Simulation summary

Crystal, Symmetry, Method, Result
SnP2S6, R3, HSE06+D3, unit cell volume (hexagonal axes) 580.2 Å³; number of formula units Z 3
Na₂Ti₂As₂O, I4/mmm, LAK, unit cell volume (14 atoms) 255.4 Å³